Computed values

When the (100) surface of orthorhombic SrMnO(BO3) (Pnma) (terminated by O over B, from the bulk band edges) is calculated with r2SCAN+U, the surface electron affinity is 3.6 eV.

When the (110) surface of tetragonal AgPdAuF6 (P42nm) (terminated by F over 2 F, from the bulk band edges) is calculated with r²SCAN, the surface electron affinity is 6.7 eV.

We ran r²SCAN on the (100) surface of monoclinic Nd2Ta2O7Cl2 (C2/m) (terminated by Cl (out of OCl) over Nd, O (out of OCl) and O, from the bulk band edges) (remark: 4f levels left out) and found that its surface electron affinity is 4.4 eV.

We ran HSE06 on the (001) surface of Sr3Ga2P4 (C2/c) (ending in half a plane of Sr over GaP, from the bulk band edges) and found that its surface electron affinity is 2.0 eV.